Computed values

| Compound | Space group | Case | Functional | Remark | Result | measured |
|---|---|---|---|---|---|---|
| intermetallic Ba₆Rh₂PtAg | R3 | - | r2SCAN | - | 4d-projected electron count per Ag site in the occupied bands 9.9; DOS-weighted average of E − EF over occupied Ag 4d states -5.01 eV | - |
| titanium molybdenum boride TiMoB₃ | Cmcm | - | r2SCAN | - | D(EF) 0.30 per eV per atom | - |
| CrSeO₃F | P1̄ | - | r²SCAN+U | - | max. phonon frequency 959 cm-1; ωLO,max at Γ 955 cm-1; first moment of the normalized phonon density of states 373 cm-1; ΘD from the first moment of the phonon DOS 716 K; maximum phonon gap 45 cm-1; zero-point energy correction 69.4 meV per atom | - |
| intermetallic Fe₃Ni₅ | R3̄m | external pressure of 7.5 GPa | PBEsol | - | magnetic moment per atom 1.29 Bohr magnetons per atom | - |
| vacancy-ordered double perovskite rubidium hexaiodopalladate | - | - | r²SCAN+rVV10 | - | N_4d(EF) of Pd in states/(eV·Pd atom) 0.054; N_5p(EF) of I in states/(eV·I atom) 0.23 | - |
| In₆TeO₁₂ | R3̄ | vacant oxygen site, 18f (0.02, 0.22, 0.4) | HSE06 | further charges may be stable | (+2/0) transition level above the valence band 2.81 eV; (+2/0) transition level below the conduction band 0.06 eV | - |
| intermetallic FeNiIr | Imm2 | - | r2SCAN | - | EFG Vzz (Fe) -2.78 ×10²¹ V/m²; EFG asymmetry parameter η at the Fe site 0.94; EFG Vzz (Ni) -2.29 ×10²¹ V/m²; EFG asymmetry parameter η at the Ni site 0.42; absolute value of eQV_zz/h at the nickel nucleus 8.95 MHz; position of the highest-frequency peak in the nickel NQR spectrum 4.60 MHz | - |
| yttrium manganese fluoride Y₂MnF₈ | C2/m | - | r²SCAN+U | - | K0 90 GPa | - |
| wurtzite AlN | P63mc | B on Al's site next to Be on Al's site | r2SCAN | - | (0/-1) acceptor level above the valence band 0.98 eV | - |
| intermetallic Sr₃Pd₄In₄ | Immm | - | r2SCAN | - | real part of the dielectric constant at a wavelength of 633 nm -8.1; imaginary part of the relative permittivity at 633 nm 11 | - |
| potassium chromium chloride K₃Cr₂Cl₇ | I4/mmm | - | r²SCAN+U+rVV10 | - | EFG Vzz (Cr) -0.51 ×10²¹ V/m²; EFG asymmetry parameter η at the Cr site 0.00; absolute value of eQV_zz/h at the chromium nucleus 1.85 MHz; position of the highest-frequency peak in the chromium NQR spectrum 0.924 MHz | - |
| cesium mercury cadmium telluride Cs₂HgCd₂Te₄ | Ibam | - | r²SCAN+rVV10 | - | mass density 5.84 g/cm^3; cohesive energy of the solid 2.45 eV per atom | - |
| zinc blende Ge₀.₅Si₀.₅ | - | - | an optimally tuned hybrid with spin-orbit coupling | - | calculated VBM–CBM gap 1.03 eV | Ge0.5Si0.5 (alloy, amorphous): optical gap = 1.45 eV (film, hydrogenated a-Si,Ge:H, about 50 at.% Ge, glow discharge, Tauc plot) |
| CsPdCl3 | Ibam | - | r²SCAN+rVV10 | - | single-axis rms displacement u_rms (Cs, 0 K) 0.052 angstrom; single-axis rms displacement u_rms (Pd, 0 K) 0.047 angstrom; single-axis rms displacement u_rms (Cl, 0 K) 0.068 angstrom | - |
| PbMgNiO4 | Imma | - | r²SCAN+U | - | 2p-projected electron count per O site in the occupied bands 5.1; centre of gravity of the occupied O 2p states with respect to the top of the valence band -2.79 eV | - |
| intermetallic TiFeRh₄Zn₂ | P4/mmm | - | r2SCAN | - | volume dependence of the magnetic moment, ∂ln m/∂ln V 0.58; bulk modulus of elasticity 210 GPa | - |
| calcium zinc fluoride Ca₂ZnF₈ | P1̄ | - | r2SCAN | - | stiffness coefficient c11 130 GPa; stiffness coefficient c12 52.2 GPa; stiffness coefficient c13 41.7 GPa; stiffness coefficient c22 98.7 GPa; stiffness coefficient c23 56.3 GPa; stiffness coefficient c33 92.0 GPa | - |
| C8H8OS2 | P-1 | +0.5% biaxial strain in the (001) plane | r²SCAN+D3(BJ)-ATM | - | electron effective mass 4.92 m_e | - |
| In₆NP₄As | R3 | - | SevenNet-l3i5+D3(BJ) (machine-learned potential) | - | formation energy per atom -0.10 eV per atom | - |
| C26H28Cl2CuN4O8 | P-1 | - | r²SCAN+rVV10 | - | absolute value of eQV_zz/h at the chlorine nucleus 25.6 MHz; position of the highest-frequency peak in the chlorine NQR spectrum 12.9 MHz | - |
| bismuth hafnium iridium oxide BiHfIrO₆ | P3̄1c | - | r2SCAN | - | EFG Vzz (Bi) -8.91 ×10²¹ V/m²; EFG asymmetry parameter η at the Bi site 0.00; absolute value of eQV_zz/h at the bismuth nucleus 91.0 MHz; position of the highest-frequency peak in the bismuth NQR spectrum 15.2 MHz; EFG asymmetry parameter η at the Hf site 0.00 | - |
| ZnMnTe2 | P-4m2 | - | r²SCAN+rVV10 and PBEsol+U | - | high-frequency dielectric constant 7.85; ε_ionic 2.34; refractive index n 2.80; birefringence 0.018; sub-bandgap reflectance 0.225; electronic part of the polarisability (αel) 19.5 Å³ per formula unit | - |
| lanthanum cobalt silicide LaCo₂Si | Cmcm | - | r2SCAN | - | interband contribution to ε2 at 3 eV 12; interband contribution to ε2 at 5 eV 7.0 | - |
| MnP₂S₆ | C2 | - | r²SCAN+rVV10 shifted to the HSE06 gap | - | RI at 589 nm (close to the ab-plane normal) 2.75; index of refraction at 589 nm along a principal axis tilted 8° from a 3.20; refractive index at 589 nm for light polarized along b 3.24 | - |
| strontium stannate (SrSnO₃) | R3̄ | - | r2SCAN | - | first-neighbor distance r(Sn–O) 2.07 angstrom; first-neighbor distance r(Sr–O) 2.43 angstrom | - |
| intermetallic VCo₂Pt₈ | C2/m | - | r²SCAN with spin–orbit coupling | - | μ_orb of V (spins ∥ b) 0.045 μ_B | - |
| ordered Mg₀.₂₅Zn₀.₇₅Se₀.₅Te₀.₅ | Pm | - | r2SCAN | - | lowest optical phonon frequency at Γ (imaginary shown as negative) 45.43 cm-1 | - |
| C₆H₆Cl₂CuN₄ | P1̄ | - | r²SCAN+rVV10 | - | 3d-projected electron count per Cu site in the occupied bands 9.3; centre of gravity of the occupied Cu 3d states with respect to the top of the valence band -2.14 eV; 2p-projected electron count per C site in the occupied bands 2.8; centre of gravity of the occupied C 2p states with respect to the top of the valence band -5.37 eV; 2p-projected electron count per N site in the occupied bands 3.1; centre of gravity of the occupied N 2p states with respect to the top of the valence band -5.69 eV | - |
| plutonium manganese silicide PuMn₂Si₂ | I4/mmm | - | r2SCAN | - | mean Bader atomic volume of plutonium 20.4 Å3; mean Bader atomic volume of manganese 13.3 Å3; mean Bader atomic volume of silicon 18.8 Å3 | - |
| intermetallic La₄AgSn₈ | Pmm2 | - | r2SCAN | - | average volume per atom 29.1 Å³/atom | - |
| bismuth magnesium cobalt oxide BiMgCo₃O₈ | R3̄m | - | r²SCAN+U | may be too low, without LO-TO splitting | max. phonon frequency 672 cm-1 | - |
| intermetallic YPdPt₂Ga₂ | P3̄m1 | - | r2SCAN | - | real part of the dielectric constant at a wavelength of 633 nm -5.8; imaginary part of the relative permittivity at 633 nm 13 | - |